Calculated properties

VCoRuPt (space group Pmmm) by r²SCAN → magnetisation 0.33 T, spin polarisation at Fermi level -50 %